We ran BEEF-vdW on SnTe2 [P-3m1] and found that its cell volume (3 atoms) is 98.59 Å³.
When tungsten pentoxide (W₂O₅) [Cmmm] is calculated with r²SCAN+U, the cell volume (Z = 2) is 187.2 Å³ and the volume per atom is 13.37 Å³.
When C₂NaSe₂ [C2/m] is calculated with AM05, the cell volume is 525.2 Å³ and the number of formula units Z is 4.
We ran r²SCAN+U+rVV10 on TlMoCl6 [P-31m] and found that its cell volume is 219.4 Å³ and its number of formula units Z is 1.
We ran DFT (r2SCAN) on rubidium triborate (RbB₃O₅) [C2] and found that its cell volume is 212.9 Å³ and its number of atoms in the cell is 18.
When MgHg4S5 [I-4m2] is calculated with hybrid DFT (HSE06), the cell volume is 505.2 Å³ and the number of atoms in the cell is 20.
When BaCuF₆ [R-3m] is calculated with DFT (PBEsol), the cell volume (hexagonal axes) is 326.8 Å³ and the number of formula units Z is 3.
We ran DFT (r2SCAN) on Ca₃NbO₅ [P-1] and found that its cell volume (54 atoms) is 706.3 Å³.
We ran r²SCAN+D3(BJ) on CI₂OS [P2₁/c] and found that its cell volume is 584.7 Å³ and its number of formula units Z is 4.
When Mg4Os2Be [I4/mmm] is calculated with r²SCAN+rVV10, the cell volume is 258.7 Å³ and the number of atoms in the cell is 14.
When NbO₄Ti [I-4m2] is calculated with PET-OMat-S (machine-learned potential), the cell volume (Z = 2) is 154.4 Å³.
We ran TM on Ta3Nb3Pt2 [R32] and found that its cell volume (hexagonal axes, 24 atoms) is 409.6 Å³.
When C₄HfNbSi₂ [P3m1] is calculated with optB88-vdW, the cell volume (Z = 2) is 208.2 Å³.
We ran DFT (PBEsol) on yttrium nickel borocarbide (YNi₂B₂C) [I4/mmm] and found that its cell volume (Z = 2) is 126.6 Å³ and its volume per atom is 10.55 Å³.
When Au₂Pd₅Tl [P4/mmm] is calculated with DFT (r2SCAN), the cell volume (8 atoms) is 131.0 Å³.
When CuCo2S4 [Fd-3m] is calculated with DFT (PBEsol), the cell volume (Z = 8) is 817.2 Å³.